crystal	symmetry	method	calculated band gap [eV]
Ba2Cu3O6	P2/m	HSE	1.7
LiAlTiO₄	Imma, orthorhombic	HSE	4.3